Simulation summary

Within r2SCAN with spin–orbit coupling, ZnV2Te4 (I4_1/amd) is found to have an anisotropy constant K of -2.20 MJ/m³, a MCA energy of -1.3 meV per magnetic atom and a spin-only saturation magnetization μ₀M_s of 0.26 T.
Ta8Rh (I4/mmm) was studied in PBEsol with spin–orbit coupling, where its a-axis resistivity at 300 K equals 32 micro-ohm cm and its ρ (I ∥ c) at 300 K equals 13 micro-ohm cm.